Computed values

With r²SCAN+rVV10, we obtain for C12H12CoN4O4 [C2/c] (remark: elastically unstable) a density of 1.78 g/cm³.

Calculations on Al on Be's site in Be2Ge2As3P [C2] with HSE yield a transition level above valence band (+1/0) of 1.29 eV and a transition level below conduction band (+1/0) of 0.04 eV.

Calculations on SrP2 [P2_1/m] with r²SCAN yield a states at the Fermi level of 0.20 per eV per atom.

With r²SCAN+rVV10, we obtain for ordered In0.5Ga2.5As2 [R3m] a states at the Fermi level of 0.075 per eV per atom.

With r²SCAN+D4, we obtain for MgZnSiO4 [Cmc2_1] (remark: doubtful: the cell and its end members may not have kept one structure) an energy of mixing from Mg2SiO4 and Zn2SiO4 in the Cmc21 structure of 1.285 meV/atom.

With r²SCAN, we obtain for Tb2TeS [R3m] a bulk modulus of 82 GPa.

With G0W0 with spin-orbit coupling, we obtain for Sr5GeSb2 [Pnma] a calculated band gap of 0.98 eV.

With r²SCAN, we obtain for FePd12Sn3 [P4/mmm] a states at the Fermi level per eV per atom of its element (Fe 3d) of 0.37, a states at the Fermi level per eV per atom of its element (Pd 4d) of 0.37, a states at the Fermi level per eV per atom of its element (Sn 5s) of 0.086 and a states at the Fermi level per eV per atom of its element (Sn 5p) of 0.22.

Calculations on KZn4SbO7 [P6_3mc] with r²SCAN yield a rms displacement at 298 K (O, c) of 0.096 Å and a rms displacement at 298 K (O, perpendicular to c) of 0.093 Å.

In the lab, BaO (Fm-3m) shows a refractive index of 1.9841 (cubic, single crystal, at 589 nm, 298 K). With r²SCAN, we obtain for NaCl-type BaO (geometry: r2SCAN-rVV10) (remark: of the electrons alone, at long wavelengths) a refractive index of 1.97 and a birefringence of 0.000.

With r²SCAN, we obtain for Co4Ni7Ir [P-1] a mean Bader charge (Co) of 0.19 e, a mean Bader charge (Ni) of -0.02 e and a mean Bader charge (Ir) of -0.62 e.

Calculations on the point defect Vac(O) in ethylene glycol (C2H6O2) (4a site at (0.01, 0.65, 0.89)) with DD-RSH-CAM yield a transition level above valence band (+2/0) of 3.50 eV, a transition level below conduction band (+2/0) of 6.99 eV, a transition level above valence band (0/-1) of 9.71 eV and a transition level below conduction band (0/-1) of 0.78 eV.

With r²SCAN+U, we obtain for Tl2PbNp3O12 [C2/m] a volume of 17.1 Å³/atom.

Calculations on Th2Ir2Si [C2/c] with r²SCAN yield a shear modulus of 36 GPa and a Young's modulus of 99 GPa.

Calculations on K2NaTaTe4 [I-42m] with r²SCAN+rVV10 shifted to the HSE06 gap yield a calculated onset above band gap of 0.02 eV, an onset of direct absorption at 10 per μm of 2.19 eV, a direct absorption at 589 nm of 8.2 per μm and an efficiency of an ideal solar cell 0.5 μm thick by direct absorption of 27.8 %.

With r²SCAN shifted to the HSE06 gap, we obtain for AgTiO(PO4) [C2/c] a refractive index at 589 nm (perpendicular to the bc plane) of 2.01, a refractive index at 589 nm (along b) of 2.09 and a refractive index at 589 nm (along c) of 2.35.

Calculations on the point defect Mg(Ga) in Pr4Ga2O9 [P2_1/c] (reduced coordinates (0.15, 0.19, 0.62), position 4e) with DD-RSH-CAM (remark: further charges may be stable; 4f levels left out) yield a transition level above valence band (+2/+1) of 1.53 eV, a transition level below conduction band (+2/+1) of 5.13 eV, a transition level above valence band (+1/-1) of 2.02 eV and a transition level below conduction band (+1/-1) of 4.65 eV.

Calculations on the La6SiSe3S2(001) surface [C2/m] (terminated by a half-occupied layer of Se, with La, S, La, Se and La beneath) with r²SCAN+rVV10 yield an outer atoms move out from slab middle (Se) of 0.04 Å.

Calculations on Mn2FeZnN [P4/mmm] with r²SCAN yield a field gradient Vzz (Mn) of -5.90 ×10²¹ V/m², a field gradient's asymmetry (Mn) of 0.20, a quadrupole coupling size (Mn) of 47.0 MHz, a highest NQR line (Mn) of 14.0 MHz, a field gradient Vzz (Fe) of -4.36 ×10²¹ V/m² and a field gradient's asymmetry (Fe) of 0.38.

With r²SCAN, we obtain for LaCuO3 [Pbcm] (at 600 kelvin) a frequency below which heat is carried (50%) of 56 cm-1 and a frequency below which heat is carried (90%) of 178 cm-1.

Calculations on ZrNbSi [I4/mmm] with r²SCAN yield a shear modulus of 65.8 GPa, a Young's modulus of 173 GPa, a Poisson ratio of 0.32, a density of 6.48 g/cm³, a hydrostatic bulk modulus of 156 GPa and a universal anisotropy index of 5.5.

With r²SCAN, we obtain for HfCu8In3 [R3m] an energy of formation of -0.11 eV/atom.

With r²SCAN, we obtain for ScPdPt2 [P4/mmm] (remark: metallic, and in good metals electrons carry most of the heat) an electronic thermal conductivity by Wiedemann Franz at 300 K of 45 W/(m K), a bulk over shear modulus of 2.39, a longitudinal sound speed of 4.63 km/s, a transverse sound speed of 2.40 km/s, a mean sound speed of 2.69 km/s, a Debye temperature of 319 K and a minimum lattice thermal conductivity of 0.84 W/(m K).

With HSE, we obtain for Cr on Te's site in Ge(TeO3)2 [P21/c] a transition level above valence band (-1/-2) of 4.54 eV and a transition level below conduction band (-1/-2) of 0.84 eV.